Hf2Cu3Ga (space group Fmmm), neutral Hf vacancy (next to 8 Cu, 4 Ga and 2 Hf), 36-atom cell, from the pure elements
functional: DFT (r2SCAN)
formation energy: 2.58 eV